Calculated properties

Q: What does r2SCAN+rVV10 give for orthorhombic Ca7YCu6O12Cl4 [Amm2, orthorhombic]?
A: The unit cell volume is 808.2 Å³, the number of atoms in the cell is 60 and the volume per atom is 13.47 Å³.

Q: What does HSEsol give for orthorhombic Zr3GeP [Cmcm, orthorhombic]?
A: The unit cell volume is 388.3 Å³, the number of formula units Z is 4 and the volume per atom is 19.42 Å³.

Q: What does MS-PBEl give for tetragonal K2Li2SeTe [P4mm, tetragonal]?
A: The cell volume (6 atoms) is 169.4 Å³.

Q: What does DFT-LDA give for tetragonal Cd3F2Br4 [I4/mmm, tetragonal]?
A: The conventional cell volume is 520.9 Å³, the number of formula units Z is 2 and the volume per atom is 28.94 Å³.